Formula  Symmetry  System  Theory  Remark  Result  expt.
WCoPt  Imm2  -  DFT-r2SCAN  -  E_hull 95 meV per atom; E_coh per atom 6.20 eV/atom; DOS at E_F 0.54 per eV per atom; bare electronic specific heat coefficient γ 3.84 mJ/(mol K²); ρ 17.53 g cm⁻³; formation energy with SOC -0.067 eV/atom  -
intermetallic MgNi₂Zn  I4/mmm  -  DFT-r2SCAN  -  E_hull 46 meV per atom; E_coh per atom 3.30 eV/atom; DOS at E_F 0.27 per eV per atom; bare electronic specific heat coefficient γ 2.56 mJ/(mol K²); ρ 6.93 g cm⁻³  -
nickel vanadium selenide (Ni₃VSe₄)  P4̄3m  -  DFT-r2SCAN  -  E_hull 9 meV per atom; E_coh per atom 4.12 eV/atom; DOS at E_F 0.35 per eV per atom; bare electronic specific heat coefficient γ 6.56 mJ/(mol K²); ρ 5.62 g cm⁻³  -
cesium gold bromide (Cs₂AuBr₅)  I4mm  -  r²SCAN+rVV10, harmonic  -  band-edge frequency ratio f_upper/f_lower of the first phononic bandgap calculated with r2SCAN (1 if no gap exists) 1.1; E_ZPE (r2SCAN) 16.5 meV per atom; vibrational entropy S_vib at 298 K (r2SCAN) 412.0 J/(mol K)  -
mercury thallium selenide (Hg₂Tl₂Se)  R3̄m  -  r²SCAN+rVV10  -  E_hull 39 meV per atom; E_coh per atom 1.99 eV/atom; DOS at E_F 0.11 per eV per atom; bare electronic specific heat coefficient γ 1.25 mJ/(mol K²); ρ 10.44 g cm⁻³; formation energy with SOC -0.164 eV/atom  -
a-Al0.58Hf0.27Si0.15O0.68N0.68  -  -  r²SCAN+rVV10  a learned potential made the glass  vibrational contribution to the entropy at 300 K 1.78 k_B per atom; vibrational zero-point energy 87.7 meV per atom  -
intermetallic CaAu₄Zn₂Al  R3̄m  -  DFT-r2SCAN  -  E_hull 78 meV per atom; E_coh per atom 3.23 eV/atom; DOS at E_F 0.32 per eV per atom; bare electronic specific heat coefficient γ 6.00 mJ/(mol K²); ρ 11.09 g cm⁻³; formation energy with SOC -0.448 eV/atom  -
palladium copper arsenide (Pd₄CuAs₂)  P4/mmm  -  DFT-r2SCAN  -  E_hull 92 meV per atom; E_coh per atom 3.95 eV/atom; DOS at E_F 0.77 per eV per atom; bare electronic specific heat coefficient γ 12.67 mJ/(mol K²); ρ 9.79 g cm⁻³  -
cobalt(II) chromate (CoCrO4)  Cmcm  -  r²SCAN+U  -  isochoric molar heat capacity at 50 K 14.4 J/(mol K); isochoric molar heat capacity at 100 K 45.6 J/(mol K); isochoric molar heat capacity at 200 K 87.0 J/(mol K); isochoric molar heat capacity at 298 K 108.6 J/(mol K); isochoric molar heat capacity at 600 K 135.0 J/(mol K); isochoric molar heat capacity at 1000 K 144.0 J/(mol K)  -
Ba₂AuAt  R3̄m  -  r²SCAN+rVV10  -  E_hull 0.0 meV per atom; DOS at E_F 0.25 per eV per atom; bare electronic specific heat coefficient γ 2.36 mJ/(mol K²); ρ 6.73 g cm⁻³; formation energy with SOC -1.063 eV/atom  -
vanadium telluride (VTe₃)  Cmcm  under 1 GPa  PBEsol+DMFT  -  electronic specific heat coefficient 5.808 mJ/(mol K²)  -
Zn₄TeSe₂S  I4̄2m  -  DFT-r2SCAN  -  50 K vibrational entropy 36.8 J/(mol K); 100 K vibrational entropy 104.0 J/(mol K); 200 K vibrational entropy 211.2 J/(mol K); 298 K vibrational entropy 284.8 J/(mol K); 600 K vibrational entropy 419.2 J/(mol K); 1000 K vibrational entropy 520.8 J/(mol K)  -
manganese iron zinc nitride (Mn₂FeZnN)  P4/mmm  -  DFT-r2SCAN  -  E_hull 44 meV per atom; E_coh per atom 3.76 eV/atom; DOS at E_F 0.21 per eV per atom; bare electronic specific heat coefficient γ 2.45 mJ/(mol K²); ρ 6.88 g cm⁻³  -
LiBr·H₂O  Cmcm  -  DFT-r2SCAN  -  isochoric molar heat capacity at 50 K 23.5 J/(mol K); isochoric molar heat capacity at 100 K 46.5 J/(mol K); isochoric molar heat capacity at 200 K 70.0 J/(mol K); isochoric molar heat capacity at 298 K 82.0 J/(mol K); isochoric molar heat capacity at 600 K 97.0 J/(mol K); isochoric molar heat capacity at 1000 K 105.5 J/(mol K)  LiBr(H2O) (phase not stated): heat capacity 22.6 cal/(mol K) (278 to 318 K)
intermetallic Mn₃Pd₁₂Pt  P4/mmm  -  DFT-r2SCAN  -  E_hull 21 meV per atom; E_coh per atom 4.31 eV/atom; DOS at E_F 0.87 per eV per atom; bare electronic specific heat coefficient γ 32.6 mJ/(mol K²); ρ 11.4 g cm⁻³; formation energy with SOC -0.279 eV/atom  -
intermetallic La₃Co₂Ni₇  R3̄m  -  DFT-r2SCAN  -  E_hull 59 meV per atom; E_coh per atom 4.66 eV/atom; DOS at E_F 0.84 per eV per atom; bare electronic specific heat coefficient γ 23.8 mJ/(mol K²); ρ 8.64 g cm⁻³  -
platinum telluride (Pt₃Te₂)  C2/c  -  DFT-r2SCAN  -  E_hull 106 meV per atom; E_coh per atom 4.52 eV/atom; DOS at E_F 0.40 per eV per atom; bare electronic specific heat coefficient γ 4.70 mJ/(mol K²); ρ 13.92 g cm⁻³; formation energy with SOC -0.150 eV/atom  -
lutetium manganite (LuMnO3)  Pnma  -  r²SCAN+U  -  50 K vibrational entropy 7.5 J/(mol K); 100 K vibrational entropy 25.5 J/(mol K); 200 K vibrational entropy 65.5 J/(mol K); 298 K vibrational entropy 101.0 J/(mol K); 600 K vibrational entropy 177.0 J/(mol K); 1000 K vibrational entropy 238.0 J/(mol K)  -
Sc2IrGe2  P4/mbm  -  DFT-r2SCAN  -  E_hull 9 meV per atom; E_coh per atom 5.56 eV/atom; DOS at E_F 0.53 per eV per atom; bare electronic specific heat coefficient γ 6.25 mJ/(mol K²); ρ 8.20 g cm⁻³; formation energy with SOC -0.963 eV/atom  -
intermetallic ZrCu  P4/nmm  -  r²SCAN, quasi-harmonic to first order, at constant pressure, with the electrons' part, if any  -  C_P (r²SCAN, T = 300 K) 49.2 J/(mol K)  -
intermetallic Y₃MnGa₃  C2/m  -  DFT-r2SCAN  -  E_hull 9 meV per atom; E_coh per atom 4.09 eV/atom; DOS at E_F 0.47 per eV per atom; bare electronic specific heat coefficient γ 7.77 mJ/(mol K²); ρ 5.60 g cm⁻³  -
intermetallic Ca₂AgAu  P2₁/m  -  DFT-r2SCAN  -  E_hull 0.0 meV per atom; E_coh per atom 3.20 eV/atom; DOS at E_F 0.62 per eV per atom; bare electronic specific heat coefficient γ 5.84 mJ/(mol K²); ρ 6.18 g cm⁻³; formation energy with SOC -0.590 eV/atom  -
palladium germanide (Pd₄Ge)  P2/m  -  PBEsol+DMFT  -  electronic specific heat coefficient 3.960 mJ/(mol K²)  -
fergusonite gadolinium niobate (GdNbO4)  -  -  DFT-r2SCAN  -  50 K vibrational entropy 7.8 J/(mol K); 100 K vibrational entropy 31.2 J/(mol K); 200 K vibrational entropy 80.4 J/(mol K); 298 K vibrational entropy 121.8 J/(mol K); 600 K vibrational entropy 211.2 J/(mol K); 1000 K vibrational entropy 284.4 J/(mol K)  -